Computed values

We ran r²SCAN on VNiRuRh in Pmmm and found that its field gradient Vzz (V) is -0.99 ×10²¹ V/m², its field gradient's asymmetry (V) is 0.69, its quadrupole coupling size (V) is 1.24 MHz, its highest NQR line (V) is 0.252 MHz, its field gradient Vzz (Ni) is 0.52 ×10²¹ V/m² and its field gradient's asymmetry (Ni) is 0.28.
We ran r²SCAN on Sr2TaO4 in I4/mmm and found that its volume is 14.6 Å³/atom.
When KSmTe2 in R-3m is calculated with r2SCAN+rVV10, the mean on site force constant (K) is 31 N/m, the mean on site force constant (Sm) is 94 N/m and the mean on site force constant (Te) is 74 N/m.
When a (11-22) slab of Th2MnAl3 in P63/mmc is calculated with r²SCAN, the work function is 3.58 eV.
When Sc3Co2Ga in P4/mmm (-1.2% uniaxial strain along [001]) is calculated with r²SCAN, the lattice constant a is 3.208 Å, the lattice constant c is 9.711 Å, the density is 5.356 g/cm³, the mean distance to the nearest neighbour is 2.739 Å, the shortest distance from Ga to its first shell of neighbours is 2.892 Å and the longest distance from Ga to its first shell of neighbours is 3.235 Å.
We ran r²SCAN on dibarium trisilicate in P21 and found that its mean Bader charge (Ba) is 1.67 e, its mean Bader charge (Si) is 3.32 e and its mean Bader charge (O) is -1.66 e.
When Th4Cr2Co2Si6CSe2 in I4/mmm is calculated with r²SCAN (remark: the magnetic order is undecided), the magnetic moment is 0.21 μB/atom.
When Ca3CrN3 in Cmcm is calculated with r²SCAN, the mean on site force constant (Ca) is 118 N/m, the mean on site force constant (Cr) is 419 N/m and the mean on site force constant (N) is 184 N/m.
We ran r2SCAN+U+rVV10 on cobalt dioxide in C2/m and found that its nearest neighbours (Co–O) is 1.86 Å.
When SrCaAg in I4mm is calculated with r²SCAN, the mean Bader basin volume (Sr) is 26.8 Å³, the mean Bader basin volume (Ca) is 29.5 Å³ and the mean Bader basin volume (Ag) is 46.0 Å³.
We ran r²SCAN on BaCuSO in Pmmm and found that its volume is 20.1 Å³/atom.
When Bi2PdHfSe6 in P1 is calculated with r2SCAN+rVV10, the density is 7.31 g/cm³, the energy above competing phases is 108 meV/atom, the cohesive energy is 3.89 eV/atom and the states at Fermi level is 0.07 per eV per atom.
When a (110) slab of RuIrO4 in Cmmm (O termination above Ir) is calculated with r²SCAN, the work function is 6.10 eV.
When SrMgCr(PO4)2 in P-1 (at a temperature of 300 K) is calculated with r2SCAN+U, the isochoric heat capacity is 2.37 MJ/(m³ K).
We ran r²SCAN on Cu3Au4Zn2 in C2/m and found that its mean interband ε2 from 800 to 2500 nm is 35.
When Ce2VCdAs2O2 in P-4m2 is calculated with r²SCAN, the site moments (Ce) is 0.84 μB, the site moments (V) is 2.53 μB and the site moments (As) is -0.06 μB.
We ran r²SCAN on MoPd2Au in P4/mmm and found that its field gradient's asymmetry (Mo) is 0.00 and its field gradient's asymmetry (Pd) is 0.00.
We ran r²SCAN on BiScS2 in R-3m and found that its plasma frequency is 4.40 eV, its rms Fermi velocity is 11.4 ×10⁵ m/s, its resistivity times mean free path is 29.1 ×10⁻¹⁶ Ω m², its lowest plasma frequency is 0.63 eV, its highest plasma frequency is 5.37 eV and its resistivity times mean free path along best axis is 19.5 ×10⁻¹⁶ Ω m².
We ran r2SCAN+rVV10 and r2SCAN on LaPS4 in P21/m and found that its strongest infrared line is 603 cm-1, its strongest infrared line's intensity is 532 km/mol, its total infrared intensity is 1999 km/mol and its highest polar longitudinal frequency is 632 cm-1.
When Ni2CuSi4 in R-3m is calculated with r²SCAN, the mean interband ε2 from 800 to 2500 nm is 15.
When SnV4O12 in C2 is calculated with HSE06, the calculated band gap is 4.24 eV.
When a Pb_Ga center in wurtzite gallium(III) nitride (Δμ at the growth limit of lowest defect ΔH_f) is calculated with r2SCAN with HSE06 band edges, the formation energy with Fermi level at valence band top (charge +1) is 1.84 eV.
When CaPtGa2Al in Imm2 is calculated with r²SCAN, the quadrupole coupling size (Al) is 7.15 MHz and the highest NQR line (Al) is 2.14 MHz.
When BaRhCoSn2 in P4/nmm is calculated with PBEsol, the formation energy is -0.39 eV/atom.